In10Ga4Se21 (space group P31c) by r2SCAN+rVV10 -> barrier height for layer gliding 0.39 meV Å⁻²
CuGa2Si4O12 (space group P21) by r2SCAN+U+rVV10 -> barrier height for layer gliding 3.79 meV Å⁻², sliding barrier ΔE_slide (larger value if there are two inequivalent gaps) 3.79 meV Å⁻²